Simulation summary

Li3Au8 in C2/m, on the lattice of Pd3Au8
functional: GGA-PBEsol
density of states within about 0.4 eV of the Fermi level: 0.260 states/eV per atom

MoSi2–Si(111) interface, with Au segregation
functional: r²SCAN
interface energy: 1.53 J/m²

NaCuPuCl6 in P-31c
functional: r2SCAN+U+rVV10
band centre from the valence band top (filled shells, Cl 3p): -3.02 eV

NiAgCu4Al2 in R3m, (11-20) slab, 6.2 Å film
functional: r²SCAN
calculated band gap: 0.00 eV

AgTlAt2 in I4/mcm
functional: r2SCAN shifted to the HSE06 gap+SOC
refractive index at 589 nm (across c): 3.48
refractive index at 589 nm (along c): 3.59

SrTiPt2Al in I-4m2
functional: r²SCAN
nearest neighbours (Pt–Al): 2.57 Å
nearest neighbours (Ti–Pt): 2.57 Å
nearest neighbours (Sr–Pt): 3.28 Å

Li5ReO6 in C2/m, H interstitial (H_i)
functional: r2SCAN with HSE06 band edges
remark: further charges may be stable
emission width at 300 K (hole capture at charge 0): 0.69 eV

C4H12N4O7Zn in P-1
functional: r2SCAN+SOC
valence spin splitting: 0.00 meV
valence spin splitting coefficient α: 0.00 eV Å
conduction spin splitting: 0.00 meV
conduction spin splitting coefficient α: 0.00 eV Å

MgNiMoO(PO4)2 in Pnma
functional: r2SCAN+U
volume: 11.9 Å³ per atom

Ni2PdTiO6 in R3
functional: r2SCAN+U
effective density of valence states at 300 K: 7.5e+20 per cm³
distance to the next valence band of its spin: 0.17 eV
distance to the valence top of the other spin: 0.15 eV

Mg2(O2)F5 in Cmmm
functional: r²SCAN
bulk modulus: 81 GPa

Pt2Cu3Al5 in P4/mmm, +3.6% uniaxial strain along [110], other dimensions held
functional: LDA
density of states within about 0.2 eV of the Fermi level: 0.276 states/eV per atom

GaN, substitutional Sn impurity at the Ga site next to a substitutional Cd impurity at the Ga site (Sn_Ga–Cd_Ga)
functional: HSE06
binding energy (positive if they attract) (Fermi level at the valence band's top): 0.08 eV
binding energy (positive if they attract) (Fermi level at mid-gap): 0.45 eV
binding energy (positive if they attract) (Fermi level at the conduction band's bottom): 0.45 eV
binding energy (positive if they attract) (between neutral defects): 3.18 eV

Sb5Te4 in P-3m1
functional: r²SCAN
magnetic moment: 0.00 μB per atom

MnPd5Sn in P4/mmm
functional: r²SCAN
calculated band gap with spin-orbit coupling: 0.00 eV

BaCrS3 in P63/mmc
functional: r2SCAN+SOC
orbital moments (spins along a, Cr): -0.016 μB
orbital moments (spins along a, S): 0.001 μB
orbital moments (spins along c, S): 0.002 μB